rhombohedral GaS (gallium(II) sulfide) (R3m) was studied in TASK, where its calculated E$_g$^dir − E$_g$ (TASK) equals 0.55 eV.